compound & space group & method & ΔE$_f$ [eV atom⁻¹] \\
\hline
YZrCu & Cmcm & r²SCAN & -0.11 \\